ZrSnO₄ (I4̄m2)
functional: rigid-ion Morse (force field)
min. optical phonon freq. at Γ (imag. as negative): 183.0 cm^-1

Sr₃V₂O₈ (R3̄m), -3.6% biaxial strain in the (0001) plane, other dimensions held
functional: DFT-r2SCAN
min. optical phonon freq. at Γ (imag. as negative): 14.23 cm^-1
orientationally averaged electronic relative permittivity ε_r,∞: 3.745
long-wavelength index of refraction (isotropic average): 1.935
birefringence Δn (n_e − n_o): 0.010

Mg₅OSe₄ (Immm)
functional: DFT-PBEsol
min. optical phonon freq. at Γ (imag. as negative): -220.9 cm^-1

AgCuCdSiSe₄ (I4̄), +1.2% uniaxial strain along [110]
functional: SevenNet-0 (machine-learned potential)
min. optical phonon freq. at Γ (imag. as negative): 34.53 cm^-1

In₃Al₂As₂P₃ (Imm2)
functional: DFT-r2SCAN
min. optical phonon freq. at Γ (imag. as negative): 48.92 cm^-1
κ_l,avg (300 K): 18.40 W/(m·K)
average lattice thermal conductivity of the isotopically pure crystal at 300 K: 18.42 W/(m·K)

BaO (P63/mmc)
functional: DFT (LDA)
min. optical phonon freq. at Γ (imag. as negative): 70.63 cm^-1
orientationally averaged electronic relative permittivity ε_r,∞: 3.769
long-wavelength index of refraction (isotropic average): 1.941
birefringence Δn (n_e − n_o): -0.011
measured: BaO (Fm-3m): electronic permittivity = 4 (square of refractive index), refractive index = 1.98 (at 589 nm, made by fusion)

TiZrInGa (P4mm)
functional: DFT-PBEsol
min. optical phonon freq. at Γ (imag. as negative): 100.0 cm^-1
phonon contribution to the basal-plane electrical resistivity at 300 K: 15.66 micro-ohm cm
phonon-limited electrical resistivity ρ_c at 300 K: 57.53 micro-ohm cm
λ_ep: 0.292
electron mean free path at 300 K: 6.758 nm

BaSrCaFeS₆ (F4̄3m)
functional: DFT-PBEsol
min. optical phonon freq. at Γ (imag. as negative): -64.18 cm^-1

WMo₂S₅Te (P3m1), +0.5% biaxial strain in the (0001) plane
functional: rVV10
min. optical phonon freq. at Γ (imag. as negative): 21.72 cm^-1

BeZn₄S₅ (I4̄m2), +2.4% biaxial strain in the (001) plane, other dimensions held
functional: PET-OMAD-S+D3(BJ) (machine-learned potential)
min. optical phonon freq. at Γ (imag. as negative): 72.37 cm^-1

Mg₃N₂ (P6₃/mmc), -0.75% biaxial strain in the (0001) plane
functional: DFT (LDA)
min. optical phonon freq. at Γ (imag. as negative): 139.1 cm^-1

YZrAg₂ (Amm2)
functional: DFT-PBEsol
min. optical phonon freq. at Γ (imag. as negative): 81.00 cm^-1

MnNi₅P (P4/mmm)
functional: DFT-PBEsol
min. optical phonon freq. at Γ (imag. as negative): 154.1 cm^-1

Ga₂AlP₃ (Cmc2₁)
functional: DFT-r2SCAN
min. optical phonon freq. at Γ (imag. as negative): 87.68 cm^-1
κ_l,avg (300 K): 51.17 W/(m·K)
average lattice thermal conductivity of the isotopically pure crystal at 300 K: 52.12 W/(m·K)

TaWGeSi₃ (P4mm), +0.8% biaxial strain in the (100) plane
functional: DFT-PBEsol
min. optical phonon freq. at Γ (imag. as negative): 134.0 cm^-1

CaMgZn₂Al (I4̄m2)
functional: DFT-r2SCAN
min. optical phonon freq. at Γ (imag. as negative): 107.6 cm^-1

SrScPt₂Ga₄ (Amm2)
functional: PET-OMat-S (machine-learned potential)
min. optical phonon freq. at Γ (imag. as negative): 51.70 cm^-1

MnAlGe (I4mm), on the lattice of MnAlSi
functional: PET-OMat-S (machine-learned potential)
min. optical phonon freq. at Γ (imag. as negative): 259.8 cm^-1

Sr₄Br₃Cl₅ (Pm), +1.8% shear strain between [100] and [010]
functional: DFT-PBEsol
min. optical phonon freq. at Γ (imag. as negative): 29.14 cm^-1
orientationally averaged electronic relative permittivity ε_r,∞: 3.000
long-wavelength index of refraction (isotropic average): 1.732

CdSnS₂ (P4/mmm)
functional: vdW-DF-cx
min. optical phonon freq. at Γ (imag. as negative): 52.89 cm^-1

Na₃CrH₆ (R3̄)
functional: DFT-r2SCAN
remark: doubtful
min. optical phonon freq. at Γ (imag. as negative): 80.94 cm^-1

YFe₂ (Fd3̄m)
functional: DFT-r2SCAN
remark: doubtful
min. optical phonon freq. at Γ (imag. as negative): 142.5 cm^-1

Fe2AgS4 (Fd-3m)
functional: SevenNet-0 (machine-learned potential)
remark: not the ground state
min. optical phonon freq. at Γ (imag. as negative): 67.80 cm^-1

Zn2Hg4Se5Te (P3m1), +3% biaxial strain in the (10-10) plane, other dimensions held
functional: DFT-PBEsol
min. optical phonon freq. at Γ (imag. as negative): 18.39 cm^-1